Computed values

r2SCAN gives aluminum fluoride (Pm$\bar{3}$m) a cell volume of 46.35 Å³ and a number of formula units Z of 1.